Computed values

Q: What does r²SCAN+SOC give for monoclinic GeSi3C3Sn (Cm, no. 8)?
A: The unit cell volume (Z = 2) is 221.5 Å³.

Task: estimate the vdW-DF2 result for tetragonal Sr2Cu2InSi (P4mm, no. 99).
Answer: unit cell volume 157.0 Å³ and number of formula units Z 1

Task: estimate the HSE06 result for trigonal CaYLi2Ga2 (P-3m1, no. 164).
Answer: unit cell volume (6 atoms) 136.5 Å³ and volume per atom 22.75 Å³

Q: What does r²SCAN give for NaCl-type ScSb?
A: The unit cell volume (Z = 4) is 203.6 Å³ and the volume per atom is 25.45 Å³.

Task: estimate the PET-OMAD-S (machine-learned potential) result for hexagonal BaAu2 (P6/mmm, no. 191).
Answer: unit cell volume (3 atoms) 81.69 Å³

Task: estimate the PBE result for orthorhombic Cr2B.
Answer: unit cell volume (48 atoms) 450.7 Å³

Q: What does rVV10 give for triclinic PtSe6Br2 (P-1, no. 2)?
A: The unit cell volume (9 atoms) is 246.9 Å³.

Task: estimate the PBEsol result for tetragonal LiIn3Sb2Te2 (P-4m2, no. 115).
Answer: unit cell volume 267.4 Å³ and number of formula units Z 1